First-principles data

We ran DFT-HSE06 on FeLa2NaO6 (R-3, no. 148) and found that its unit-cell volume (hexagonal axes) is 368.1 Å³ and its number of formula units Z is 3. We ran DFT-PBEsol on CeCuAl3 (Fmm2) and found that its cell volume V is 367.4 Å³ and its number of formula units Z is 4.